Computed values

HISS predicts that Al2 Co3 Ni1 in No. 8 (remark: doubtful) has a unit cell volume of 150.8 Å³, a number of atoms in the cell of 12 and a volume per atom of 12.57 Å³. rev-vdW-DF2 predicts that cinnabar (mercury(II) sulfide) has a cell volume V of 146.3 Å³, a number of formula units Z of 3 and a volume per atom of 24.38 Å³. LDA predicts that RbAgO in I4/mmm has a unit cell volume (Z = 8) of 544.7 Å³ and a volume per atom of 22.70 Å³. r²SCAN+rVV10 predicts that C20H13I in No. 148 has a cell volume (hexagonal axes, Z = 6) of 2069 Å³ and a volume per atom of 10.14 Å³. LDA gives S6 Sn2 Ti1 in No. 12 a volume of the conventional unit cell (Z = 2) of 365.2 Å³ and a volume per atom of 20.29 Å³. r²SCAN gives Ac1 P1 Te1 Th1 in No. 160 a unit cell volume (hexagonal axes, 12 atoms) of 374.3 Å³. r²SCAN+D3(BJ) gives Pt3 S8 Ti1 in No. 164 a cell volume (Z = 1) of 227.4 Å³ and a volume per atom of 18.95 Å³. HSE06+D3 gives SnTe2 (tin ditelluride) in No. 122 a cell volume V of 417.4 Å³ and a number of atoms in the cell of 12. r²SCAN+rVV10 gives NiAs-type vanadium(II) sulfide in No. 194 a conventional cell volume of 52.73 Å³ and a number of atoms in the cell of 4. r²SCAN+rVV10 predicts that Ge1 Hf1 Te3 in No. 62 has a cell volume (20 atoms) of 632.8 Å³. PBEsol predicts that S2 Se1 Sn3 in No. 164 has a unit cell volume (Z = 1) of 147.2 Å³ and a volume per atom of 24.54 Å³. r²SCAN gives La1 Mg2 Ru1 in No. 62 a volume of the unit cell of 376.2 Å³ and a number of atoms in the cell of 16. r²SCAN+D4 predicts that Br1 Cd1 F5 Hg2 in No. 156 has a unit cell volume of 142.4 Å³ and a number of formula units Z of 1. PBEsol predicts that As2 Ga2 In1 N1 in No. 8 has a volume of the unit cell (12 atoms) of 237.1 Å³. r²SCAN gives ordered Hf0.5Zr0.5In in No. 65 a volume of the unit cell (8 atoms) of 173.0 Å³. HSE06 gives Co1 Cu1 Ge4 Mn2 Y2 in No. 21 a conventional cell volume (20 atoms) of 355.7 Å³. r²SCAN gives Nb3 O20 Ta1 V4 in No. 6 a cell volume of 461.4 Å³ and a number of formula units Z of 1. r²SCAN gives Au1 Ta3 in No. 65 a cell volume (8 atoms) of 141.9 Å³. r²SCAN gives Ge2 K2 Li1 Rb1 Si2 in No. 62 a unit cell volume of 954.2 Å³ and a number of formula units Z of 4. r²SCAN gives Zr5Ge3 in P63/mcm a cell volume V (Z = 2) of 317.6 Å³. revPBE gives CsCl-type MgPd in No. 221 a volume of the unit cell (2 atoms) of 33.31 Å³. r²SCAN gives PdSn3V16O48 in P2 a volume of the unit cell (68 atoms) of 988.7 Å³. PBEsol gives Mg2 N2 Ni1 in No. 12 a unit cell volume (Z = 4) of 234.8 Å³. r²SCAN predicts that As2 S7 Sr10 in No. 14 has a cell volume V of 2232 Å³ and a number of atoms in the cell of 76. r²SCAN+U gives Cu2 Fe1 O24 P6 Ti3 in No. 1 a unit-cell volume of 443.9 Å³ and a number of formula units Z of 1. r²SCAN gives Cr23C6 in Fm-3m a volume of the unit cell of 1231 Å³, a number of formula units Z of 4 and a volume per atom of 10.61 Å³. SevenNet-l3i5 (machine-learned potential) predicts that Ge5 S1 Se3 Te1 in No. 160 (remark: doubtful: it relaxed to a cell whose proportions differ from the given one's by over 8%) has a unit cell volume (hexagonal axes) of 734.0 Å³ and a number of formula units Z of 3. SevenNet-0 (machine-learned potential) predicts that In5P3As2 in R-3m has a unit cell volume (hexagonal axes, 30 atoms) of 662.8 Å³. PBE gives Na1 Se2 Y1 in No. 166 a volume of the unit cell (hexagonal axes, Z = 3) of 314.7 Å³. r²SCAN+rVV10 gives GaAl5N5Sb in P3m1 a volume of the conventional unit cell of 156.8 Å³ and a number of formula units Z of 1. r²SCAN gives Dy1 Os35 Si36 Tb18 in No. 5 a unit cell volume (180 atoms) of 3037 Å³ and a volume per atom of 16.87 Å³. LDA predicts that ordered Ge0.5Sn0.5O in No. 36 has a cell volume (16 atoms) of 240.9 Å³ and a volume per atom of 15.06 Å³.